Calculated properties

crystal & symmetry & theory & result \\
\hline
tetragonal Ir$_{2}$CoAl$_{2}$ & I4/mmm & HSE06 hybrid DFT & unit cell volume 138.6 Å³; number of atoms in the cell 10; volume per atom 13.86 Å³ \\
orthorhombic V$_{3}$Ag$_{2}$ & Fmmm & r2SCAN meta-GGA & unit cell volume (20 atoms) 298.2 Å³ \\
triclinic potassium bisulfate & P1 & r2SCAN meta-GGA & volume of the unit cell 95.83 Å³; number of atoms in the cell 7 \\
Hf3Zr2N5 & R-3m & vdW-DF-C09 & cell volume V (hexagonal axes) 351.1 Å³; number of formula units Z 3 \\
trigonal Sn$_{3}$SeTe$_{2}$ & P3m1 & HSE06 hybrid DFT & volume of the unit cell 185.1 Å³; number of formula units Z 1 \\
orthorhombic TaPd$_{2}$Se$_{4}$ & Pnma & r²SCAN+rVV10 & volume of the conventional unit cell 1196 Å³; number of formula units Z 8 \\
Sr3WO6 & C2/m & PET-MAD-S 1.6 (machine-learned potential) & cell volume (Z = 2) 296.7 Å³; volume per atom 14.84 Å³ \\
hexagonal SrAlSn & P6$_{3}$/mmc & r2SCAN meta-GGA & cell volume 345.8 Å³; number of atoms in the cell 12 \\
orthorhombic Co$_{3}$Ni & Pmmn & EAM (force field) & conventional cell volume (8 atoms) 88.72 Å³; volume per atom 11.09 Å³ \\
BaMoS4 & I41/a & r2SCAN meta-GGA & unit-cell volume 686.8 Å³; number of formula units Z 4; volume per atom 28.61 Å³ \\
Ru2IrNi & Pmm2 & MACE-MPA-0 (machine-learned potential) & volume of the conventional unit cell (4 atoms) 53.83 Å³ \\
hexagonal NaRh$_{2}$H$_{6}$ & P-6m2 & r2SCAN meta-GGA & unit cell volume (Z = 1) 108.4 Å³ \\
Rb2Ge3Te5 & C2/m & HISS & cell volume (Z = 2) 724.7 Å³; volume per atom 36.23 Å³ \\
FrK2Ag3Sb2 & R-3m & GGA-PBEsol & unit cell volume (hexagonal axes) 763.2 Å³; number of formula units Z 3; volume per atom 31.80 Å³ \\
Y3GeN2 & P63/mmc & r²SCAN+rVV10 & volume of the conventional unit cell (Z = 2) 210.2 Å³; volume per atom 17.52 Å³ \\
tetragonal ZrNi$_{2}$Si$_{2}$ & I4/mmm & r2SCAN meta-GGA & volume of the unit cell (Z = 2) 135.6 Å³; volume per atom 13.56 Å³ \\
cubic LiScRhP & F-43m & r²SCAN50 & volume of the conventional unit cell 214.2 Å³; number of atoms in the cell 16 \\
alpha-potassium carbonate & - & r2SCAN meta-GGA & volume of the unit cell 194.9 Å³; number of atoms in the cell 12 \\
PdTe2 & Pa-3 & GGA-PBEsol & cell volume (Z = 4) 286.7 Å³; volume per atom 23.89 Å³ \\
trigonal W$_{2}$AgTe$_{4}$ & P3m1 & rev-vdW-DF2 & cell volume V (Z = 1) 172.8 Å³ \\
trigonal ordered PbHg$_{2}$S$_{0.5}$Te$_{2.5}$ & P3m1 & r²SCAN+rVV10+SOC & unit cell volume 429.9 Å³; number of atoms in the cell 12; volume per atom 35.83 Å³ \\
SrCa3Ni4(SO4)8 & C2 & r²SCAN+U & conventional cell volume 1177 Å³; number of atoms in the cell 96 \\
tetragonal NbVC & I-42d & r²SCAN+SOC & unit cell volume (Z = 8) 304.8 Å³ \\
monoclinic HfSSe & Cm & MACE-MPA-0+D3(BJ) (machine-learned potential) & cell volume 408.8 Å³; number of atoms in the cell 18; volume per atom 22.71 Å³ \\
monoclinic In$_{3}$AlP$_{2}$As$_{2}$ & Pm & GGA-PBEsol & unit cell volume 203.0 Å³; number of formula units Z 1 \\
Heusler TaRu$_{2}$Al & - & GGA-PBE & conventional cell volume (16 atoms) 236.6 Å³ \\
CrCu3Te4 & P-43m & HSE06 hybrid DFT & cell volume V 214.8 Å³; number of atoms in the cell 8 \\
orthorhombic Sc$_{2}$Zn$_{2}$Sn & Cmmm & PET-OMat-S (machine-learned potential) & conventional cell volume 195.1 Å³; number of atoms in the cell 10 \\
orthorhombic PtCoNi$_{4}$ & Pmmm & MACE-MPA-0 (machine-learned potential) & volume of the conventional unit cell (6 atoms) 71.26 Å³ \\
rhombohedral Zr$_{7}$N & R-3 & r2SCAN meta-GGA & unit-cell volume (hexagonal axes) 505.0 Å³; number of formula units Z 3 \\
tetragonal LuY$_{3}$Ag$_{2}$ & P4/mmm & AM05 & unit-cell volume (Z = 1) 151.9 Å³ \\
chalcopyrite copper indium telluride & - & r²SCAN+D3(BJ) & volume of the unit cell 476.4 Å³; number of atoms in the cell 16 \\